Computed values

HSE06 gives triclinic Ni1 O4 W1 in P-1, no. 2 (remark: not the ground state) a cell volume (Z = 2) of 128.4 Å³.

r2SCAN gives orthorhombic Au1 Cs3 Pb4 in Pmmn, no. 59 a volume of the unit cell of 731.7 Å³, a number of formula units Z of 2 and a volume per atom of 45.73 Å³.

SevenNet-0 (machine-learned potential) gives cubic Cl6 Cs1 V1 in F-43m, no. 216 a conventional cell volume (Z = 4) of 1093 Å³.

SevenNet-l3i5 (machine-learned potential) predicts that Ba2HfTiO6 in Fm-3m has a cell volume V of 558.2 Å³ and a number of formula units Z of 4.

rev-vdW-DF2 gives MoIr2Cu in P4/mmm a cell volume (Z = 1) of 56.13 Å³ and a volume per atom of 14.03 Å³.

HSE06 gives monoclinic Cd1 Hg2 S4 Zn1 in C2, no. 5 a cell volume of 387.8 Å³, a number of formula units Z of 2 and a volume per atom of 24.24 Å³.

MACE-MPA-0 (machine-learned potential) gives L12 Ni3Mn in Pm-3m, no. 221 a unit cell volume (4 atoms) of 45.77 Å³.

PBEsol predicts that NaH in Fm-3m has a unit-cell volume (8 atoms) of 110.0 Å³.

PBE gives orthorhombic Ga3 In1 N4 in Amm2, no. 38 a volume of the conventional unit cell of 205.1 Å³ and a number of atoms in the cell of 16.

PBEsol predicts that cubic Ge1 V1 in P213, no. 198 has a volume of the unit cell (Z = 4) of 111.7 Å³ and a volume per atom of 13.96 Å³.

PBEsol gives monoclinic Ag2 Ca1 Ge1 S3 Se1 in P21, no. 4 a unit-cell volume (Z = 2) of 367.1 Å³.

HSEsol gives Cs2PtSb2 in Cmcm a cell volume (20 atoms) of 801.4 Å³.

r2SCAN gives orthorhombic Mo1 O9 W2 in Cmmm, no. 65 a conventional cell volume (Z = 2) of 357.9 Å³ and a volume per atom of 14.91 Å³.

r2SCAN predicts that Ni2Pd4Au3In3 in P3m1 has a conventional cell volume (12 atoms) of 194.6 Å³ and a volume per atom of 16.22 Å³.

rVV10 predicts that rhombohedral Bi2Te3 in R-3m, no. 166 has a volume of the conventional unit cell (hexagonal axes) of 541.8 Å³ and a number of atoms in the cell of 15.

r2SCAN gives L12 ZrAl3 in Pm-3m a volume of the conventional unit cell (4 atoms) of 68.20 Å³.

r2SCAN gives orthorhombic Al4 Au4 Ba3 in Cmcm, no. 63 a unit cell volume (Z = 4) of 1122 Å³.

rigid-ion Morse (force field) predicts that orthorhombic Ba1 Ca2 O4 Sr1 in Cmmm, no. 65 has a cell volume of 261.1 Å³, a number of atoms in the cell of 16 and a volume per atom of 16.32 Å³.

HSE06 gives trigonal Al6 Ga1 In5 O18 in P-31m, no. 162 a unit cell volume of 317.1 Å³, a number of atoms in the cell of 30 and a volume per atom of 10.57 Å³.

PET-OMat-S (machine-learned potential) gives monoclinic Ba1 Gd1 O2 in C2/m, no. 12 a volume of the unit cell of 143.1 Å³, a number of atoms in the cell of 8 and a volume per atom of 17.89 Å³.

r2SCAN predicts that HfZrMo2N4 in Pmm2 has a volume of the conventional unit cell of 86.84 Å³, a number of atoms in the cell of 8 and a volume per atom of 10.86 Å³.

optB88-vdW gives Ga4AlBP6 in P3m1 (remark: doubtful: the cell isn't fully relaxed) a unit-cell volume (12 atoms) of 234.2 Å³.

r2SCAN gives trigonal Ca1 Sb2 Zn2 in P-3m1, no. 164 a volume of the unit cell (5 atoms) of 127.3 Å³.

PBEsol gives monoclinic Co2 Fe1 Pd2 Pt1 in Cm, no. 8 a unit-cell volume (24 atoms) of 312.5 Å³.

r2SCAN gives orthorhombic B1 Ir1 Rh1 in Pnma, no. 62 a unit-cell volume of 139.2 Å³, a number of atoms in the cell of 12 and a volume per atom of 11.60 Å³.

PET-MAD-S 1.6 (machine-learned potential) gives tetragonal Ag2 Ba1 Ge1 Se4 in I-42m, no. 121 a unit cell volume of 431.2 Å³, a number of atoms in the cell of 16 and a volume per atom of 26.95 Å³.

r2SCAN+rVV10 predicts that orthorhombic PbBr2 has a volume of the unit cell (12 atoms) of 368.0 Å³.

PET-OMat-S (machine-learned potential) predicts that A15 V3Ge in Pm-3n has a unit cell volume (8 atoms) of 108.1 Å³ and a volume per atom of 13.51 Å³.

PET-MAD-S 1.6 (machine-learned potential) gives YSc2In2N5 in I4mm a unit cell volume of 251.6 Å³ and a number of formula units Z of 2.

PET-OMat-S (machine-learned potential) gives Al4SnSiTe2 in I-4 a conventional cell volume of 463.4 Å³ and a number of formula units Z of 2.

PBEsol gives CaUSi4 in I-4m2 a volume of the conventional unit cell (12 atoms) of 220.0 Å³.

SevenNet-0 (machine-learned potential) predicts that MgZn2O3 in Cmc21 has a cell volume V of 296.5 Å³ and a number of atoms in the cell of 24.